orthorhombic CaFe<sub>3</sub>O<sub>5</sub>(0 0 1) surface in #63, terminated by O over Fe, from the bulk band edges | r2SCAN+U | surface electron affinity 4.01 eV
tetragonal MgBeSi<sub>2</sub>P<sub>4</sub>(1 0 1) surface in #82, terminated by a half-occupied layer of Mg over P and Si, from the bulk band edges | r²SCAN | surface electron affinity 3.89 eV
Y3VO7 in C2221, (001) surface, ending in O over O and YV, from the bulk band edges | r²SCAN | surface electron affinity 4.60 eV
tetragonal Hg<sub>2</sub>SnSiP<sub>4</sub>(0 0 1) surface in #82, terminated by a half-occupied layer of P over HgSi, from the bulk band edges | r²SCAN | surface electron affinity 4.70 eV
Ge2PtSe2Te2 in C2/m, sheet, 3 layers | r2SCAN+D3(BJ) | surface electron affinity 4.97 eV
orthorhombic Ba<sub>2</sub>ZnBi<sub>2</sub>(1 1 0) surface in #72, terminated by Ba over Bi, from the bulk band edges | r2SCAN+rVV10 | surface electron affinity 2.21 eV
monoclinic Ge<sub>6</sub>TeSe<sub>5</sub>(0 1 0) surface in #8, 11.9 Å film | rev-vdW-DF2 | surface electron affinity 4.30 eV
La15GdO24 in C2, (110) surface, ending in La3O4 over LaO2, from the bulk band edges | r²SCAN | surface electron affinity 0.52 eV